a dielectric-dependent hybrid + SOC gives the BaxPb1−xSnO3 (x = 0.5)/LaGaxY1−xO3 (x = 0.25) heterojunction, strained to Ba0.5Pb0.5SnO3 (001) (remark: this method failed a lab check: barrier for electrons) a band offset CBM(LaGa0.25Y0.75O3) − CBM(Ba0.5Pb0.5SnO3) of 3.302 eV.

DFT (r2SCAN) gives orthorhombic Ti2PdPt3 (space group Cmmm) a Fermi-level DOS projected onto Ti 3d orbitals (per eV per Ti atom) of 0.88, a Fermi-level DOS projected onto Pd 4d orbitals (per eV per Pd atom) of 0.24 and a Fermi-level DOS projected onto Pt 5d orbitals (per eV per Pt atom) of 0.26.

r2SCAN's harmonic phonons, and in part a learned potential's expansion of a structure that it relaxed and DFT didn't predicts that kesterite Ag2ZnSnS4 has a zero-point renormalization of the band gap (r2SCAN phonons) of -73 meV, a band-gap shift ΔE_g at 300 K from the static-lattice value, using r2SCAN phonons of -77 meV and a rate of band-gap change with temperature around 300 K, using r2SCAN lattice dynamics of -0.115 meV/K.

DFT (r2SCAN) gives the Mössbauer signal from 119Sn nuclei in orthorhombic Y3Mn2Sn7 (space group Cmmm) an average isomer shift relative to CaSnO3 or SnO2 of 2.12 mm/s.

DFT (PBEsol) predicts that orthorhombic ScInCdAl (space group Pmmm) has a minimum optical phonon frequency ω_min at the Γ point (imaginary modes negative) of 86.24 cm-1.

DFT (r2SCAN) gives ZrNbZn4 (space group F-43m) an abs. cross section per particle volume (small sphere in water, 400–700 nm) of 14 μm²/μm³ and an abs. cross section per particle volume (small sphere in water, 700–1350 nm) of 4.7 μm²/μm³.

DFT (r2SCAN) gives Ir3Ge7-type Mo3Sb7 (uniaxial [001] strain of +1%) a volume per atom of 22.3 Å^3/atom.

DFT (PBEsol) gives Ca2LaYIn4Si4 (space group C2/m) a bulk modulus B_0 of 56 GPa.